First-principles data

When MgCd₂O₃ [Imm2] is calculated with GGA-PBEsol, the cell volume (Z = 2) is 177.7 Å³. When ZnCdSSe [Cm] is calculated with vdW-DF2, the cell volume is 428.2 Å³ and the number of formula units Z is 4. When Ni₃Au₂AgSb₂ [Amm2] is calculated with GGA-PBEsol, the cell volume is 259.3 Å³ and the number of atoms in the cell is 16. When Rh4Zn3Sb [I4/mmm] is calculated with r²SCAN, the cell volume (Z = 2) is 225.9 Å³. When LiLa₂InS₅ [Cmc2₁] is calculated with r²SCAN, the cell volume (36 atoms) is 802.8 Å³. When Rb2CdBr2Cl2 [I4/mmm] is calculated with r²SCAN+rVV10, the cell volume is 453.7 Å³ and the number of atoms in the cell is 14. When HfCu₂Zn [P4/mmm] is calculated with OFR2, the cell volume is 58.77 Å³ and the number of formula units Z is 1. When Ag₂MgSiTe₄ [I4̄2m] is calculated with r²SCAN, the cell volume is 501.0 Å³ and the number of formula units Z is 2. When Ti2Be2C3 [R-3m] is calculated with r²SCAN, the cell volume (hexagonal axes) is 183.1 Å³ and the number of atoms in the cell is 21. When ordered SnZnS₁.₅Se₀.₅ [P3m1] is calculated with LDA, the cell volume (8 atoms) is 200.5 Å³. We ran r²SCAN on cobalt distannide (CoSn₂) [I4/mcm] and found that its cell volume is 217.8 Å³ and its number of atoms in the cell is 12. We ran HSE on Lu₂AgF₇ [C2/m] and found that its cell volume (Z = 2) is 250.4 Å³. When barium disilicide (BaSi₂) [P6₃mc] is calculated with optB88-vdW, the cell volume is 160.4 Å³ and the number of atoms in the cell is 6. We ran GGA-PBEsol on HfTiSi4 [F222] and found that its cell volume is 356.0 Å³ and its number of atoms in the cell is 24. When MgV₂O₄ [P1̄] is calculated with r²SCAN+U, the cell volume is 73.57 Å³, the number of formula units Z is 1 and the volume per atom is 10.51 Å³. We ran PET-OMat-S (machine-learned potential) on FeGaPb [F4̄3m] (remark: not the ground state) and found that its cell volume is 248.1 Å³, its number of formula units Z is 4 and its volume per atom is 20.67 Å³. We ran PET-MAD-S 1.6 (machine-learned potential) on TiTaWAl [F-43m] and found that its cell volume (Z = 4) is 262.5 Å³ and its volume per atom is 16.41 Å³. When C14 ScMn2 [P63/mmc] is calculated with revPBE, the cell volume is 179.4 Å³ and the number of atoms in the cell is 12. We ran rVV10 on Ga₄S₃Te₃ [C2/m] and found that its cell volume is 498.2 Å³ and its number of formula units Z is 2. We ran MACE-MPA-0 (machine-learned potential) on L12 YIn₃ and found that its cell volume is 100.5 Å³ and its number of formula units Z is 1. We ran r²SCAN on CaLa2Cu6 [P6/mmm] and found that its cell volume is 182.5 Å³ and its number of atoms in the cell is 9. We ran r²SCAN on SrMgIr [Pnma] and found that its cell volume is 274.3 Å³ and its number of atoms in the cell is 12. We ran r²SCAN on Li₄Ag₉Te₂ [P3̄] and found that its cell volume is 308.1 Å³ and its number of atoms in the cell is 15. When Ag24TcSb7O31F [P1] is calculated with r²SCAN, the cell volume (64 atoms) is 891.5 Å³. We ran r²SCAN on NaYAs₂O₇ [C2] and found that its cell volume is 316.8 Å³ and its number of atoms in the cell is 22. When BaMoW₂Se₃ [P2₁/m] is calculated with r²SCAN, the cell volume (Z = 2) is 319.6 Å³ and the volume per atom is 22.83 Å³. We ran r²SCAN on TiTaMn₆ [Fm3̄m] and found that its cell volume (Z = 4) is 464.3 Å³. When CrCoIr₂ [Amm2] is calculated with r²SCAN, the cell volume (16 atoms) is 210.2 Å³ and the volume per atom is 13.14 Å³. We ran SCAN+rVV10 on Rh2O3(II)-type gallium oxide and found that its cell volume is 187.3 Å³ and its number of formula units Z is 4. When Au₂SnSb [Imma] is calculated with GGA-PBEsol, the cell volume (Z = 8) is 721.6 Å³. When cubic ZrO2 [Fm-3m] is calculated with r²SCAN+rVV10, the cell volume (12 atoms) is 131.0 Å³ and the volume per atom is 10.92 Å³. We ran MACE-MPA-0 (machine-learned potential) on Ag₆GeSO₈ [I4₁/amd] and found that its cell volume is 941.5 Å³, its number of atoms in the cell is 64 and its volume per atom is 14.71 Å³.